{"formula": "tetragonal Sc4IrPd3", "sg": "P4/mmm", "xc": "MACE-MPA-0 (machine-learned potential)", "conventional cell volume [Å³]": 142.5, "number of atoms in the cell": 8}
{"formula": "tetragonal Sr5Cu", "sg": "P4/mmm", "xc": "r2SCAN meta-GGA", "conventional cell volume (Z = 1) [Å³]": 270.2}
{"formula": "tetragonal CaPtAl3", "sg": "I4mm", "xc": "sX-LDA", "conventional cell volume (Z = 2) [Å³]": 189.5}
{"formula": "TaNb3Ni2", "sg": "Fmm2", "xc": "r2SCAN meta-GGA", "conventional cell volume (24 atoms) [Å³]": 373.2}
{"formula": "trigonal Cd2HgZnTe4", "sg": "P3m1", "xc": "rMS-RPBEl", "conventional cell volume [Å³]": 272.6, "number of formula units Z": 1}
{"formula": "hexagonal ScSeF", "sg": "P6_3mc", "xc": "r2SCAN meta-GGA", "conventional cell volume (6 atoms) [Å³]": 106.7}
{"formula": "monoclinic MgCo2MnO4", "sg": "Pm", "xc": "r²SCAN+U", "conventional cell volume [Å³]": 98.16, "number of formula units Z": 1, "volume per atom [Å³]": 12.27}
{"formula": "1T-HfSe2", "sg": "P-3m1", "xc": "vdW-DF2", "conventional cell volume [Å³]": 84.01, "number of atoms in the cell": 3, "volume per atom [Å³]": 28.00}
{"formula": "CsCl-type CaTl", "sg": "Pm-3m", "xc": "r2SCAN meta-GGA", "conventional cell volume [Å³]": 57.36, "number of formula units Z": 1, "volume per atom [Å³]": 28.68}
{"formula": "orthorhombic VW", "sg": "Cmmm", "xc": "revPBE", "conventional cell volume [Å³]": 60.13, "number of formula units Z": 2}
{"formula": "rhombohedral B2NP", "sg": "R3m", "xc": "GFN1-xTB (tight binding)", "conventional cell volume (hexagonal axes, Z = 3) [Å³]": 107.7}
{"formula": "monoclinic Na2LaYO4", "sg": "C2/m", "xc": "DFT (PBEsol)", "conventional cell volume [Å³]": 238.6, "number of atoms in the cell": 16}
{"formula": "hexagonal NbW2Mo3S6Se6", "sg": "P-62m", "xc": "rev-vdW-DF2", "conventional cell volume [Å³]": 347.1, "number of formula units Z": 1}
{"formula": "tetragonal ordered Ga2Si0.5Ge0.5Te", "sg": "I-4", "xc": "r2SCAN meta-GGA", "conventional cell volume (16 atoms) [Å³]": 418.4}
{"formula": "Ag4PdNiSn2", "sg": "Pm", "xc": "SevenNet-0 (machine-learned potential)", "conventional cell volume (8 atoms) [Å³]": 141.3}
{"formula": "monoclinic Mg4NiO5", "sg": "C2/m", "xc": "SevenNet-l3i5+D3(BJ) (machine-learned potential)", "conventional cell volume [Å³]": 184.8, "number of atoms in the cell": 20}
{"formula": "CaSnO2", "sg": "R3m", "xc": "PET-MAD-S 1.6 (machine-learned potential)", "conventional cell volume (hexagonal axes) [Å³]": 202.0, "number of formula units Z": 3}
{"formula": "MnNb3O6", "sg": "P6322", "xc": "r2SCAN meta-GGA", "conventional cell volume (Z = 2) [Å³]": 243.2}
{"formula": "orthorhombic InGaNSb", "sg": "Pmmm", "xc": "DFT (PBEsol)", "conventional cell volume [Å³]": 74.39, "number of formula units Z": 1, "volume per atom [Å³]": 18.60}
{"formula": "orthorhombic KNaAu", "sg": "Fmmm", "xc": "r2SCAN meta-GGA", "conventional cell volume [Å³]": 720.7, "number of atoms in the cell": 24, "volume per atom [Å³]": 30.03}
{"formula": "tetragonal Sc2Pt4ZnSi3", "sg": "P-4m2", "xc": "r2SCAN meta-GGA", "conventional cell volume (10 atoms) [Å³]": 163.9}
{"formula": "monoclinic Ca5LaN4", "sg": "C2/m", "xc": "MACE-MPA-0 (machine-learned potential)", "conventional cell volume (20 atoms) [Å³]": 404.7}
{"formula": "hexagonal Ge3Si", "sg": "P6_3mc", "xc": "GFN1-xTB (tight binding)", "conventional cell volume [Å³]": 189.8, "number of formula units Z": 2}
{"formula": "trigonal CaMg2Sb2", "sg": "P-3m1", "xc": "DFT (PBEsol)", "conventional cell volume [Å³]": 139.3, "number of atoms in the cell": 5}
{"formula": "cubic ZnNi2O4", "sg": "Fd-3m", "xc": "DFT (PBEsol)", "conventional cell volume (Z = 8) [Å³]": 543.3}
{"formula": "monoclinic MnZn2Bi2O8", "sg": "P2_1/c", "xc": "PBE+U", "conventional cell volume [Å³]": 374.4, "number of atoms in the cell": 26}
{"formula": "1T-TiSe2", "sg": "P-3m1", "xc": "HSE06+D3(BJ)", "conventional cell volume [Å³]": 60.63, "number of formula units Z": 1}
{"formula": "trigonal ordered In0.25Ga0.75Se0.75S0.25", "sg": "P3m1", "xc": "PET-MAD-S 1.6+D3(BJ) (machine-learned potential)", "conventional cell volume (8 atoms) [Å³]": 197.7}
{"formula": "chalcopyrite LiGaTe2", "xc": "PBE+D3", "conventional cell volume (16 atoms) [Å³]": 479.6}
{"formula": "monoclinic Tl3Cu2PdF9", "sg": "C2", "xc": "r²SCAN+U", "conventional cell volume (Z = 2) [Å³]": 440.7, "volume per atom [Å³]": 14.69}
{"formula": "Na6GaAs3", "sg": "P-1", "xc": "r2SCAN meta-GGA", "conventional cell volume (Z = 4) [Å³]": 975.6}
{"formula": "Ca2AuSb", "sg": "Fm-3m", "xc": "DFT (PBEsol)", "conventional cell volume [Å³]": 405.5, "number of formula units Z": 4}